According to r²SCAN, MoSi₂ on top of CdS(101̄0) has an interface energy of 1.62 J/m².
At the PBEsol level, AlGaN2 in P-3m1 shows an onset of strong absorption (10 per μm) of 4.325 eV, a reflectance at 589 nm of 20.73 %, a refractive index at 589 nm of 2.671, an extinction coefficient at 589 nm of 0.000, a refractive index at 193 nm of 3.476 and an extinction coefficient at 193 nm of 1.569.
At the r2SCAN+rVV10 level, a (011̄8)-oriented surface of Ge₃Te₄ in R3̄m shows a surface energy of 0.35 J/m2.
At the r²SCAN level, SnIrCoMn in F4̄3m shows a plasma frequency of 4.91 eV, a rms Fermi velocity of 6.79 ×10⁵ m/s, a resistivity times mean free path of 14.7 ×10⁻¹⁶ Ω m² and a spin polarisation of current of 86 %.